DFT results

crystal  space group  method  remark  result
TlAgHg₂As₂Se₆  I4̄2m  r2SCAN+rVV10  -  magnetic moment 0.00 μB/formula unit
Ni4CuIn  F-43m  DFT-r2SCAN  -  magnetic moment per formula unit 1.23 μB
perovskite-type NdRh₃B  -  DFT-PBEsol  -  magnetic moment 2.51 μB per formula unit
Rb₄Cr₅O₁₂  P1  DFT-r2SCAN  another spin order may be lower  total magnetic moment per formula unit 10.00 μB
iron palladium  Pm3̄m  DFT (LDA)  not the ground state  magnetic moment 3.31 μB/formula unit
BeAl₂SiO₆  Cmce  DFT-r2SCAN  -  magnetic moment 0.00 μB per formula unit
MnIr₇  Fm3̄m  DFT-PBEsol  not the ground state  net magnetic moment 2.07 μB per formula unit
Hf₃VO₈  Pmmm  DFT-PBEsol  another spin order may be lower  total spin moment 1.00 μB per formula unit
CdCl2-type nickel dichloride  -  LDA+U  other calculations of this phase find no net moment  magnetic moment per formula unit 2.00 μB
Co₇GeSi  P3m1  WC  another spin order may be lower  magnetic moment 8.72 μB per formula unit
Ga₁₁As₉Te₂  P3m1  DFT-r2SCAN  -  total spin moment 0.00 μB/formula unit
NiRuIr₄  Pmmm  DFT-r2SCAN  -  magnetic moment 0.00 μB per formula unit
K₂Mn₃O₇  P1̄  DFT-r2SCAN  -  magnetic moment 0.00 μB/formula unit
Li₂PbO₂  P3̄m1  DFT-PBE  -  total magnetic moment 0.00 μB per formula unit
Lu₂BiO₄Br  P4mm  r2SCANh  -  total magnetic moment 0.00 μB per formula unit
Y₃CuO₆  P1̄  r2SCAN+U  -  net magnetic moment 0.00 μB per formula unit
Mg₁₆Hf₇ZrO₃₂  C2/m  DFT-r2SCAN  -  magnetic moment 0.00 μB per formula unit
Li₃Cu₃Ag  P6̄m2  DFT-r2SCAN  -  total magnetic moment 0.00 μB/formula unit
YIn(AsO₄)₂  I4̄m2  B3LYP  -  magnetic moment 0.00 μB/formula unit
Co₂Ni₁₃  P1̄  DFT-r2SCAN  -  total spin moment per formula unit 13.10 μB
Mg₂CO₄  Fd3̄m  DFT-r2SCAN  -  total spin moment 0.00 μB/formula unit
AgGaAl₂As₂Te₂  P4̄m2  DFT-HSE06  -  net magnetic moment 0.00 μB/formula unit
chromous chloride  Pnnm  r2SCAN+rVV10  -  total spin moment 0.00 μB per formula unit
LiZn₂AlSe₄  I4̄2m  r2SCAN+rVV10  -  magnetic moment 0.00 μB per formula unit
CaGa₂O(BO₃)₂  R32  DFT-HSE06  -  magnetic moment 0.00 μB/formula unit
Co4CuIn5  P4/mmm  DFT-r2SCAN  another spin order may be lower  total magnetic moment per formula unit 3.43 μB
Th₂N₂Te  I4/mmm  DFT-HSE06  -  magnetic moment 0.00 μB/formula unit
TlTiTaO5  Pnma  DFT-HSE06  -  magnetic moment 0.00 μB per formula unit
Zn₃TeSe₂  Cc  HSE06+D3  -  magnetic moment 0.00 μB per formula unit
SrCuO₂  Cmcm  HISS  other calculations of this phase find no net moment  magnetic moment per formula unit 1.0 μB
MnGa₇Al₂₄N₃₂  Cm  r2SCANh  the magnetic order is undecided  total magnetic moment per formula unit 4.00 μ_B
Ti₈Co₁₇Al₇  Fm3̄m  DFT-r2SCAN  -  total magnetic moment 14.00 μB/formula unit